Calculated properties

r2SCAN+rVV10 run on TlIF [P2_1/c] finished: enthalpy of formation = -1.23 eV per atom